DFT results

Formula; Space group; Case; Functional; Remark; Result; lab value
CoNi₂InSb; P6̄m2; neutral Sb vacancy, 30 atoms per supercell; hybrid DFT (HSE06); doubtful: the cells may be in different spin or electronic states, so their differences needn't come from the stated change; average DOS within approximately ±0.4 eV of the Fermi level 0.356 states/eV per atom; -
La₄Te₇; Cmm2; neutral La vacancy, 33 atoms per supercell; DFT (PBEsol); doubtful: it relaxed to a cell whose proportions differ from the given one's by over 8%; average DOS within approximately ±0.4 eV of the Fermi level 0.292 states/eV per atom; -
YAu₃Ga₂; P1̄; neutral Ga self-interstitial, 24 atoms per supercell; SOGGA; -; average DOS within approximately ±0.4 eV of the Fermi level 0.343 states/eV per atom; -
Ca6PdSb2; P-62m; Sn substituting for Sb, 25% Sn; hybrid DFT (HSE06); -; average DOS within approximately ±0.4 eV of the Fermi level 0.514 states/eV per atom; -
WHfSSe₂Te; P3m1; -; rev-vdW-DF2; -; average DOS within approximately ±0.4 eV of the Fermi level 0.306 states/eV per atom; -
Fe₂Co₂Ni₃Pt; Fmmm; -; MVS; -; "average DOS within approximately ±0.4 eV of the Fermi level 0.691 states/eV per atom; spin polarisation in the vicinity of the Fermi level -63.76 %; largest local magnetic moment (spin contribution) 3.064 Bohr magnetons"; -
L12 CrPt₃; -; -; r2SCAN+rVV10; -; "average DOS within approximately ±0.4 eV of the Fermi level 1.078 states/eV per atom; spin polarisation in the vicinity of the Fermi level 50.88 %; largest local magnetic moment (spin contribution) 3.101 Bohr magnetons"; ordered moment 2.22 μB (for Cr, 300 K, ordered alloy)
D022 tantalum trialuminide; -; Ta-site In, 1 out of 9; DFT (PBEsol); -; average DOS within approximately ±0.4 eV of the Fermi level 0.273 states/eV per atom; -
Zr₂Pt₂S₂Te₃Se₃; Cm; -; DFT (r2SCAN); -; average DOS within approximately ±0.4 eV of the Fermi level 0.196 states/eV per atom; -
ordered ScSe₀.₅S₀.₅; P6₃/mmc; -; rev-vdW-DF2; -; average DOS within approximately ±0.4 eV of the Fermi level 0.410 states/eV per atom; -
NbPd2; C2/m; -; DFT-LDA; -; average DOS within approximately ±0.4 eV of the Fermi level 0.627 states/eV per atom; -
Mn₂Co₃Al; P3̄m1; -; DFT (PBEsol); doubtful; average DOS within approximately ±0.4 eV of the Fermi level 0.689 states/eV per atom; -
ordered FeSi₀.₅Ge₀.₅; P4/mmm; -; sX-LDA; -; average DOS within approximately ±0.4 eV of the Fermi level 0.130 states/eV per atom; -
TaNi7; P-6m2; neutral Ni vacancy (site 3 of 3), 24-atom cell; r2SCAN+SOC; -; average DOS within approximately ±0.4 eV of the Fermi level 1.347 states/eV per atom; -
Ca₂PtPdSn₄; Amm2; -; HISS; -; average DOS within approximately ±0.4 eV of the Fermi level 0.264 states/eV per atom; -
LaNi₂Al₅; Immm; -; vdW-DF3-opt2; -; average DOS within approximately ±0.4 eV of the Fermi level 0.351 states/eV per atom; -